Simulation summary

r²SCAN run on HfNb(PO4)3 (R3c) (remark: signs depend on the cell's orientation) finished: second-order NLO tensor element d33 = -2.74 pm/V, second-order NLO tensor element d22 = 1.56 pm/V, second-order NLO tensor element d31 = 1.02 pm/V
r²SCAN run on gamma-lithium thiophosphate (remark: signs depend on the cell's orientation) finished: second-order NLO tensor element d33 = -5.86 pm/V, second-order NLO tensor element d32 = 4.28 pm/V, second-order NLO tensor element d31 = 3.64 pm/V
r²SCAN run on Na4Al3Ge3O12Br (P-43n) (remark: signs depend on the cell's orientation) finished: second-order NLO tensor element d14 = 0.70 pm/V